DFT results

## Zn3HgW2O8 (space group P1)
PBEsol results
remark: doubtful: the cell and its end members may not have kept one structure
energy of mixing ΔE_mix (reference states: Zn2WO4 and Hg2WO4, both in space group C2/c): -44.11 meV atom⁻¹